{"compound": "Sc2MgN2F2", "space_group": "F-43m", "method": "SevenNet-0 (machine-learned potential)", "unit cell volume (Z = 8) [Å³]": 767.4, "volume per atom [Å³]": 13.70}
{"compound": "GaCo2Ta", "space_group": "I4/mmm", "method": "GGA-PBEsol", "conventional cell volume [Å³]": 101.6, "number of atoms in the cell": 8}
{"compound": "CrTa", "space_group": "Pm-3m", "method": "MS2", "volume of the conventional unit cell (2 atoms) [Å³]": 28.98}
{"compound": "alpha-Hg", "method": "SevenNet-l3i5 (machine-learned potential)", "cell volume (hexagonal axes, 3 atoms) [Å³]": 96.35}
{"compound": "Zr3PSBr3", "space_group": "P3m1", "method": "r2SCAN+rVV10", "cell volume [Å³]": 191.5, "number of formula units Z": 1}
{"compound": "inverse spinel SnZn2O4", "space_group": "Imma", "method": "r²SCAN", "unit cell volume [Å³]": 324.2, "number of formula units Z": 4}
{"compound": "ordered Hf0.5Ti0.5N", "space_group": "P4/mmm", "method": "MACE-MPA-0 (machine-learned potential)", "unit cell volume [Å³]": 43.05, "number of atoms in the cell": 4}
{"compound": "BaGeAs2O8", "space_group": "C2/m", "method": "GGA-PBEsol", "conventional cell volume [Å³]": 334.4, "number of atoms in the cell": 24, "volume per atom [Å³]": 13.94}
{"compound": "Os6Y2Ba2NaSi6", "space_group": "I4/mmm", "method": "r²SCAN", "unit cell volume (34 atoms) [Å³]": 740.9, "volume per atom [Å³]": 21.79}
{"compound": "Au2YMg", "space_group": "P63/mmc", "method": "r²SCAN", "cell volume V [Å³]": 168.4, "number of formula units Z": 2}
{"compound": "La2Mg3Ca", "space_group": "P4/mmm", "method": "HSE", "cell volume V [Å³]": 190.7, "number of formula units Z": 1}
{"compound": "K2ZnGe2O6", "space_group": "C2221", "method": "r²SCAN", "cell volume V (44 atoms) [Å³]": 676.7, "volume per atom [Å³]": 15.38}